Compound  Symmetry  Case  Method  Remark  Result
monoclinic RhSbS4  C2/m, monoclinic  positive charge carriers (holes)  r2SCAN + SOC  The undoped crystal's own electrons and holes change the coefficient by 10 μV/K or more up to 10¹⁸ per cm³ at 900 K, and the second set's often at heavier doping and lower temperature too. Those values hang on the gap, and on giving electrons and holes the same relaxation time. r2SCAN usually makes a gap too narrow. HSE06 gives these bands a gap of 1.69 eV  S (900 K, doping 1e+18 cm⁻³) 744 μV/K; S (900 K, doping 1e+19 cm⁻³) 614 μV/K; S (900 K, doping 1e+20 cm⁻³) 416 μV/K; S (900 K, doping 1e+21 cm⁻³) 218 μV/K
MnRh3Ga2  P-3m1  -  r2SCAN  -  calculated energy gap 0.00 eV
Sc2CuSe  Cmcm  -  r2SCAN  metallic, and in good metals electrons carry most of the heat  B/G 1.92; longitudinal speed of sound 5.48 km s⁻¹; S-wave velocity V_S 3.04 km s⁻¹; average elastic wave velocity v_m 3.38 km s⁻¹; θ_Debye 377 K; glass limit of κ_lat 0.90 W m⁻¹ K⁻¹
kyawthuite (bismuth antimonate)  -  N atom occupying an O lattice site (N(O)), on the 8f position with (x, y, z) = (0.19, 0.46, 0.68)  HSE06  -  donor level (+/0) above E_v 1.23 eV; donor ionization energy (+/0) 3.07 eV; acceptor ionization energy (0/−) 2.01 eV; acceptor level (0/−) below E_c 2.28 eV
Ba10Bi3Sb3  P-62m  -  r2SCAN+rVV10 shifted to the HSE06 gap  -  direct absorption coefficient at 589 nm 37 per μm
orthorhombic PtZr6N4  Cmcm, orthorhombic  -  HSE06  -  calculated energy gap 0.00 eV
SbS2  C2/m  S vacancy, site 4i at 0.42 0 0.45  r2SCAN+rVV10 with HSE06 band edges  -  ZPL energy for hole capture by the -2 charge state 0.97 eV; relaxation energy E_rel (hole capture, initial charge -2) 0.60 eV; average vibrational quantum for hole capture by a center of charge -2 14 meV; lower bound on the electron–phonon coupling strength (Huang–Rhys S) for hole capture at defect charge -2 41.9; classical NMP hole-capture barrier (initial charge state -2) 0.06 eV
cubic K2ZrTaO6  Fm-3m, cubic  -  PBEsol  -  volume 13.6 Å³ per atom
rhombohedral Ta4TiC5  R-3m, rhombohedral  Hf atom occupying a Ta lattice site (Hf(Ta)) (site 2 of 2), 1 of 16 replaced  r2SCAN  -  density of states N(E) averaged over approximately E_F ± 0.4 eV 0.293 states/eV per atom
hexagonal Ta4ZnGaC2  P-6m2, hexagonal  -  PET-OMAD-S (machine-learned potential)  -  lowest q = 0 optical phonon frequency ν_opt (minus sign if imaginary) 55.46 cm-1
orthorhombic Mg5Rh2Ag  Pbam, orthorhombic  -  r2SCAN  -  real part of the dielectric function at 633 nm -2.9; Im(ε) at 633 nm 13
orthorhombic Rb2Cu2Cl5  Ima2, orthorhombic  -  HSE06  -  E_f -1.30 eV per atom
rhombohedral Ni4Ag  R-3m, rhombohedral  fixed Pd4Ag cell  EAM (force field)  without LO-TO splitting  ω_max(Γ) 208 cm-1
orthorhombic Sr2Co2O5  Ima2, orthorhombic  -  revPBE+D3  -  E_f -1.79 eV per atom
monoclinic Ba6Co6O16F  Cm, monoclinic  -  r2SCAN+U  -  effective mass of electrons 21.00 m0
triclinic C2H7GdO8S  P-1, triclinic  -  r2SCAN+rVV10  -  electron affinity of an isolated layer 2.21 eV; single-layer total magnetization 7 μB per formula unit; layer thickness between outermost atomic planes 7.40 Å; bulk interlayer spacing 7.89 Å; nearest atom-pair distance across the interlayer gap 1.72 Å
Li4Mn3Ti2O10  P-1  -  r2SCAN+U  -  maximum local magnetic moment 4.14 μ_B; magnetization 0.00 T; energy advantage of parallel spin alignment over the best alternative arrangement -25 meV per magnetic atom
Mo (100) [Im-3m]/Ar (111) [Fm-3m] interface, coincidence cell 4  -  -  r2SCAN+rVV10 with HSE06 band edges  this method failed a lab check: a barrier's change between two metals on one substrate  electron barrier height 2.75 eV; hole barrier height 7.66 eV
elemental silicon  -  Se–vacancy complex (Se(Si)–V(Si))  HSE06  -  association energy (E_F at the VBM, energy cost of separating the pair) 1.68 eV; association energy (E_F at midgap, energy cost of separating the pair) 2.48 eV; association energy (neutral defects, energy cost of separating the pair) 2.81 eV
tetragonal Ag2AlBSe4  I-4, tetragonal  -  r2SCAN  -  κ_ph,a (300 K, r2SCAN BTE) 0.79 W m⁻¹ K⁻¹; lattice thermal conductivity along the b axis at 300 K (BTE, r2SCAN) 0.79 W m⁻¹ K⁻¹; κ_L along c at 300 K (r2SCAN-BTE) 0.60 W m⁻¹ K⁻¹; Λ at κ_cum/κ_L = 0.5 (r2SCAN phonon BTE, 300 K) 4.3 nm; average lattice thermal conductivity κ_L at 300 K without isotope scattering (Boltzmann transport equation, r2SCAN) 0.74 W m⁻¹ K⁻¹; r2SCAN BTE 4ph share of heat-carrying phonon scattering at T = 300 K 26.0 %
inverse spinel magnesium gallium oxide  Imma, orthorhombic  H interstitial (H(i)), at the defect's most favorable μ limit  r2SCAN with HSE06 band edges  -  defect formation energy at mid-gap 0.64 eV
In0.1875Al0.625Ga0.1875N/InxAl1−xN (x = 0.1875) heterojunction (substrate: GaN(0001))  -  -  HSE06 + SOC  -  calculated E_g(In0.1875Al0.625Ga0.1875N) 3.664 eV
Bi(TeO3)I  P21/c  -  r2SCAN shifted to the HSE06 gap + SOC  -  direct absorption onset at α = 1 μm⁻¹ 2.94 eV; calculated onset–gap separation (E_onset − E_gap) 0.05 eV; direct absorption onset at α = 10 μm⁻¹ 3.27 eV; direct absorption coefficient at 589 nm 0.00 per μm; theoretical maximum power conversion efficiency of a 0.5 μm thick solar cell from direct absorption 5.0 %
orthorhombic ZrAgInSn  Pmmm, orthorhombic  -  r2SCAN  -  electrical resistivity at 300 K 15.7 μΩ cm